DFT results

r2SCAN gives rock-salt calcium sulphide a conventional cell volume of 184.6 Å³ and a number of atoms in the cell of 8.
PET-MAD-S 1.6 (machine-learned potential) gives Mg2Cd2HgSSe4 [#6] a conventional cell volume (20 atoms) of 544.6 Å³.